Calculated properties

| formula | space group | theory | HSE06 fully quasi-harmonic mean linear CTE at 300 K [ppm/°C] |
|---|---|---|---|
| La₃Ge₆N₁₁ | P4bm | fully quasi-harmonic phonons in HSE06 (with r2SCAN's k-mesh correction) | 4.4 |